DFT-PBEsol run on Bi2 In2 O3 S3 (P1) finished: unit cell volume = 202.2 Å³, number of formula units Z = 1
MACE-MPA-0 (machine-learned potential) run on Cr3 Ge1 (Pm-3m) finished: unit cell volume (4 atoms) = 49.30 Å³
LAK run on wurtzite InP finished: unit cell volume = 106.8 Å³, number of formula units Z = 2
DFT (LDA) run on Au1 Pt3 (P4/mmm) finished: unit cell volume = 60.66 Å³, number of formula units Z = 1
DFT-HSE06 run on Se3 V2 (R-3c) (remark: not the ground state; doubtful) finished: unit cell volume (hexagonal axes, Z = 6) = 551.5 Å³, volume per atom = 18.38 Å³
DFT-PBEsol run on Ca1 Mg1 Sb1 (P4/nmm) finished: unit cell volume = 157.6 Å³, number of atoms in the cell = 6
DFT (LDA) run on Co1 Pt4 (I4/mmm) finished: unit cell volume (Z = 2) = 138.8 Å³
PET-OMat-S (machine-learned potential) run on C1 Co3 Sn1 (R-3m) finished: unit cell volume (hexagonal axes, 15 atoms) = 169.8 Å³
DFT-r2SCAN run on LaAg4Al8 (I4/mmm) finished: unit cell volume (Z = 2) = 464.1 Å³, volume per atom = 17.85 Å³
DFT-r2SCAN run on Al1 Nb4 Ti4 (Fmmm) finished: unit cell volume = 633.2 Å³, number of atoms in the cell = 36, volume per atom = 17.59 Å³
MEAM (force field) run on Co1 Cu2 (Fm-3m) finished: unit cell volume = 167.8 Å³, number of atoms in the cell = 12
DFT-PBEsol run on Hg1 Mg1 O2 (P-4m2) finished: unit cell volume = 57.86 Å³, number of formula units Z = 1
DFT-r2SCAN run on B2 Ba3 Te6 (R-3c) finished: unit cell volume (hexagonal axes) = 2474 Å³, number of atoms in the cell = 66, volume per atom = 37.49 Å³
revTPSS run on NaCl-type LaN finished: unit cell volume = 148.3 Å³, number of formula units Z = 4, volume per atom = 18.54 Å³
DFT-r2SCAN run on Hf1 Mo2 O6 (Pbcn) finished: unit cell volume (Z = 4) = 410.0 Å³
PET-OMat-S (machine-learned potential) run on LiSrIn3P4 (P-43m) finished: unit cell volume (9 atoms) = 242.8 Å³, volume per atom = 26.97 Å³
HISS run on Hg1 Zr5 (P4/mmm) finished: unit cell volume = 138.3 Å³, number of atoms in the cell = 6, volume per atom = 23.06 Å³
r²SCAN+D4 run on Ag2 Se2 Sr1 (P-3m1) finished: unit cell volume = 122.5 Å³, number of formula units Z = 1
DFT-HSE06 run on Mg4SSe2Te (C2) finished: unit cell volume = 431.0 Å³, number of atoms in the cell = 16
r²SCAN+U+rVV10 run on Co2 O5 Sb2 (P2_1/c) finished: unit cell volume (Z = 8) = 952.6 Å³
PET-OMAD-S (machine-learned potential) run on As2 Cd1 Sn2 (R-3m) finished: unit cell volume (hexagonal axes) = 360.0 Å³, number of formula units Z = 3
optB86b-vdW run on Al1 Ru7 (Fm-3m) finished: unit cell volume = 435.7 Å³, number of atoms in the cell = 32
SevenNet-0 (machine-learned potential) run on ordered Cd0.5Hg0.5S0.25Te0.75 (P3m1) finished: unit cell volume = 273.6 Å³, number of atoms in the cell = 8, volume per atom = 34.20 Å³
r²SCAN+U run on BiCu2RuO6 (C2/c) finished: unit cell volume = 513.2 Å³, number of atoms in the cell = 40, volume per atom = 12.83 Å³
DFT-PBEsol run on Co2 Ni1 Pd4 Pt1 (Pm) finished: unit cell volume (8 atoms) = 106.0 Å³
DFT-r2SCAN run on Ge1 Ni1 Th1 (P6_3/mmc) finished: unit cell volume = 120.1 Å³, number of formula units Z = 2
DFT-r2SCAN run on Al1 Ni6 Si1 (P-6m2) finished: unit cell volume (8 atoms) = 85.36 Å³
DFT-r2SCAN run on Ba3 C3 Ir1 N3 (P6_3/m) finished: unit cell volume = 431.0 Å³, number of formula units Z = 2, volume per atom = 21.55 Å³
DFT-PBEsol run on schiavinatoite (BNbO4) finished: unit cell volume (24 atoms) = 212.0 Å³
DFT-PBEsol run on TiB (Pnma) finished: unit cell volume = 83.21 Å³, number of atoms in the cell = 8
DFT-PBEsol run on SnCdTe2 (P-4m2) finished: unit cell volume = 157.1 Å³, number of atoms in the cell = 4
DFT-r2SCAN run on Hf2 N5 Ti2 Zr1 (Imm2) finished: unit cell volume = 218.1 Å³, number of formula units Z = 2, volume per atom = 10.91 Å³